KBaNbS₄ (Pnma) was studied in r2SCAN+rVV10, where its effective hole mass along the crystallographic c axis equals 0.77 m₀, its m_h* (∥ b) equals 0.91 m₀ and its hole mass along the a-axis equals 4.8 m₀. C₇H₇ClCuNO₂ (P2₁/c) was studied in r2SCAN+rVV10, where its hole mass along the a-axis equals 18 m₀. KY(BH4)4 (Cmcm) was studied in DFT-r2SCAN, where its effective hole mass along the crystallographic c axis equals 3.8 m₀, its hole mass along the a-axis equals 5.6 m₀ and its m_h* (∥ b) equals 6.4 m₀. MnV5O12 (C2) was studied in r2SCAN+U, where its hole mass 6° off the a-axis equals 1.5 m₀, its m_h* (∥ b) equals 2.0 m₀ and its hole effective mass at 6° from the normal to the ab plane equals 15 m₀. AgCrHfS₄ (P2/m) was studied in DFT-r2SCAN, where its effective hole mass 31° away from the [10−1] direction equals 0.40 m₀, its m_h* (∥ b) equals 1.2 m₀ and its effective hole mass 8° away from the [101] direction equals 1.3 m₀. BaGeF₄ (P4/nmm) was studied in r2SCAN+rVV10, where its in-plane (ab) hole effective mass equals 1.7 m₀. Within DFT-r2SCAN, zinc oxide (P6₃mc) is found to have an in-plane (ab) hole effective mass of 1.9 m₀ and an effective hole mass along the crystallographic c axis of 2.5 m₀. In the lab, ZnO (wurtzite, P63mc) shows a hole mass of 0.59 m_e (in the basal plane, B valence band) and a hole mass of 0.59 m_e (along c, B valence band). HgAuBr₄ (C2/c) was studied in r2SCAN+rVV10, where its m_h* (∥ b) equals 1.6 m₀ and its hole mass along the a-axis equals 1.9 m₀. Within DFT-r2SCAN, CmP₃O₉·3H₂O (P-6) is found to have an effective hole mass along the crystallographic c axis of 6.2 m₀. Within DFT-r2SCAN, CaZn3F8 (Cm) is found to have an effective hole mass along the crystallographic c axis of 1.5 m₀ and a m_h* (∥ b) of 2.9 m₀. Within DFT-r2SCAN, K₂TiSi₆O₁₅ (P2₁) is found to have a m_h* (∥ b) of 5.1 m₀ and an effective hole mass along the crystallographic c axis of 9.2 m₀. Within r2SCAN+rVV10, Rb₂HgAuI₆ (C2/m) is found to have a hole effective mass at 3° from the c axis of 1.2 m₀, a m_h* (∥ b) of 5.5 m₀ and an effective hole mass along a direction tilted 3° from the normal to the b–c plane of 8.5 m₀.